Simulation summary

Te₃SeO₈ (100) (P-1), outermost layer O, subsurface O, a half layer of Te and SeO, from the bulk band edges
functional: r²SCAN+rVV10
surface EA: 3.15 eV

Y2Ir4GaSn3 (P-4m2)
functional: r2SCAN
remark: metallic, and in good metals electrons carry most of the heat
P-wave velocity VP: 3.87 km/s
minimum lattice thermal conductivity: 0.47 W/mK

Nd-Cu-Tl compound Nd₂Cu₂Tl (P4/mbm), NSP calculation
functional: r2SCAN
D_calc: 8.92 g/cm^3
density of states at the Fermi level: 0.705 per eV per atom

potassium copper zirconium selenide (KCuZrSe₃) (Cmcm), zirconium antisite on the copper site
functional: r²SCAN with HSE06 band edges
number of unpaired electrons (q = +3): 0.00
number of unpaired electrons (q = +2): 1
number of unpaired electrons (q = +1): 0.00

FrCuInF6 (Imma)
functional: r2SCAN
CBM effective mass: 8.70 m_e

Ir-Ag-Sn compound Ir₂AgSn₄ (R-3m)
functional: r2SCAN
remark: metallic, and in good metals electrons carry most of the heat
bulk modulus divided by modulus of rigidity: 2.98
P-wave velocity VP: 3.69 km/s
transverse elastic wave velocity vt: 1.78 km/s
average speed of sound: 2.00 km/s
characteristic Debye temperature Θ: 214 K
minimum lattice thermal conductivity: 0.52 W/mK

Pt-Ag-In compound Pt₂AgIn (Cmmm)
functional: r2SCAN
bare conduction-electron plasma energy Ep: 6.13 eV
unscreened plasma energy (minimum over polarisation directions): 4.76 eV
−ε1/ε2 at 633 nm: 0.30
solar absorptance at zero transmittance: 38 %
VLT (10 nm film): 26 %
hyperbolic bandwidth: 0.00 eV

amorphous Sb39Ge25Te36
functional: r²SCAN+rVV10
remark: a learned potential made the glass
material density: 5.781 g/cm^3
Young modulus: 29.497 GPa
average number of nearest neighbors per atom: 2.977
average bond length d_avg: 2.771 angstrom
formation energy: 0.080 eV atom⁻¹

Sr-Pd-Al compound Sr₃Pd₂Al (P2₁/c)
functional: r2SCAN
average volume per atom: 28.8 Å3/atom

Mg₄TeO₇ (R3)
functional: HSE06
orientationally averaged effective hole mass (harmonic average): 2.583 m_e

diamond cubic Si (Fd-3m), defect pair of a substitutional germanium atom and a substitutional nitrogen atom
functional: HSE06
remark: shallow levels aren't counted
highest stable charge state: 1 e
most negative stable charge state: -1 e

SrCaSi(001) (Pnma)/alumina(01-12) (R-3c) interface, fit 3
functional: r²SCAN+rVV10
work of interfacial separation: 0.957 J m⁻²
shortest interatomic distance across the interface: 2.38 angstrom
dipole potential step across the interface: -0.676 eV

Ta-Nb-Sn compound TaNb₅Sn₂ (P-4m2), 119Sn Mössbauer spectrum
functional: r2SCAN
δIS (Sn, rel. to CaSnO₃ or SnO₂): 1.37 mm/s
quadrupolar splitting for Sn: -0.15 mm/s
EFG tensor eigenvalue Vzz for Sn: 1.77 ×10²¹ V/m²
Sn quadrupolar asymmetry parameter ηQ: 0.02

beta-MgCl₂ (P-3m1)
functional: r²SCAN+rVV10
CBM effective mass: 0.38 m_e

Y-Mg-Ag compound YMg₅Ag₆ (P2/m)
functional: r2SCAN
ε2^inter(0.5 eV): 107
ε2^inter(0.75 eV): 71
ε2^inter(1 eV): 48
ε2^inter(1.25 eV): 36
ε2^inter(1.5 eV): 25
ε2^inter(2 eV): 15

barium gold iodide (Ba₂AuI) (R3m)
functional: HSE06
calculated band gap in the presence of spin-orbit coupling: 0.00 eV

lanthanum iridium sulfide (La₃IrS₂) (I4/mmm)
functional: r²SCAN+rVV10
elastic constant C11: 110 GPa
elastic constant C12: 65.4 GPa
elastic constant C13: 48.6 GPa
elastic constant C33: 180 GPa
elastic constant C44: 31.6 GPa
elastic constant C66: 56.7 GPa

P42/mnm TiO2(100) on P63/mmc GaS(0001)
functional: r²SCAN+rVV10
work of interfacial separation: 0.260 J m⁻²
shortest interatomic distance across the interface: 3.13 angstrom
dipole potential step across the interface: 0.108 eV

La₅Si₂Sb₂ (Cmce)
functional: r²SCAN+rVV10
electron occupation of the 5d subshell per lanthanum atom: 2.1
occupied La 5d band centre relative to EF: -2.00 eV
electron occupation of the 4f subshell per lanthanum atom: 0.1
occupied La 4f band centre relative to EF: -1.59 eV
electron occupation of the 3p subshell per silicon atom: 2.9
occupied Si 3p band centre relative to EF: -2.02 eV

barium strontium sulfide (BaSr₃S₄) (P4/mmm), for T = 600 K
functional: r²SCAN+rVV10
lattice thermal conductivity: 3.2 W/mK
monoisotopic lattice thermal conductivity: 3.2 W/mK
phonon thermal conductivity for a grain size of 100 nm: 2.1 W/mK
phonon thermal diffusivity: 2.2 mm²/s
isochoric heat capacity per unit volume: 1.42 MJ/(m³ K)
Cv-weighted anharmonic phonon linewidth as % of frequency: 5.0

Nb-Ag compound Nb₃Ag₂ (P6₃/mmc)
functional: HSE06
remark: without LO-TO splitting
highest optical phonon frequency at Γ: 254 1/cm

La-In-Bi compound La₆In₅Bi (Immm)
functional: r2SCAN
free-carrier plasma frequency: 3.19 eV
rms band velocity at the Fermi level: 4.16 ×10⁵ m/s
interconnect figure of merit ρλ: 22.2 ×10⁻¹⁶ Ω m²
minimum plasma energy ħω_p: 2.84 eV
maximum plasma frequency: 3.44 eV
product of resistivity and electron mean free path along the most favourable axis: 20.0 ×10⁻¹⁶ Ω m²

Ti-Nb-Ni compound TiNbNi (Fddd)
functional: r2SCAN
average Bader volume of Ti: 11.4 Å^3
average Bader volume of Nb: 18.2 Å^3
average Bader volume of Ni: 15.8 Å^3

hafnium titanium selenide (HfTi₂Se₆) (C2/m)
functional: r²SCAN+D3(BJ)
average volume per atom: 23.6 Å3/atom

Ba₃TeS₂ (10-10) (P-3m1), outermost layer Ba (out of BaS), subsurface S (out of BaS) and BaTe
functional: r²SCAN+rVV10
surface formation energy: 0.85 J m⁻²

La₂Pt₄Sb₃As (P-4m2)
functional: r2SCAN
product of resistivity and electron mean free path along the least favourable axis: 60.7 ×10⁻¹⁶ Ω m²

Ba₅Ga₄Te₄S₇ (Imm2)
functional: r²SCAN+rVV10
VBM-referenced center of mass of the occupied Te 5s partial DOS: -10.46 eV
electron occupation of the 5p subshell per tellurium atom: 4.6
VBM-referenced center of mass of the occupied Te 5p partial DOS: -1.79 eV
electron occupation of the 3p subshell per sulfur atom: 5.1
VBM-referenced center of mass of the occupied S 3p partial DOS: -2.18 eV

Y2GeO5 (Cmc21), +2% biaxial strain in the (001) plane
functional: PBEsol
lowest ω_opt(Γ) (< 0 if imaginary): 86.33 1/cm
mean clamped-ion dielectric constant: 4.054
isotropically averaged refractive index n(λ → ∞): 2.014
measured: unstrained Y2GeO5 (phase not stated): refractive index = 1.848

magnesium iridium silicide (MgIr₂Si₂) (P4/nmm)
functional: r2SCAN
⟨q_Bader⟩(Mg): 1.66 e
⟨q_Bader⟩(Ir): -2.22 e
⟨q_Bader⟩(Si): 1.40 e

palladium gallium antimonide (Pd₃GaSb) (P2₁/m)
functional: r2SCAN
formation energy per atom: -0.47 eV atom⁻¹

Y3ONS2 (C2/m), at 300 K
functional: r2SCAN
median phonon MFP for thermal transport: 55 nm
v_median of heat-carrying phonons: 3.1 km/s
τ_median of heat-conducting phonons: 17 ps

BeAg₂GeTe₃Se (P1), (001) biaxial strain, ε∥ = +3%, ε⊥ = 0
functional: r2SCAN
remark: without LO-TO splitting
highest optical phonon frequency at Γ: 419 1/cm